Computed values

HSE06 predicts that Co<sub>4</sub>IrRhSi<sub>2</sub> (space group #115) (remark: doubtful: it relaxed to a cell whose proportions differ from the given one's by over 8%) has a unit cell volume (8 atoms) of 96.09 Å³ and a volume per atom of 12.01 Å³.
r2SCAN gives In2B (space group R-3m) a cell volume (hexagonal axes) of 4545 Å³, a number of atoms in the cell of 216 and a volume per atom of 21.04 Å³.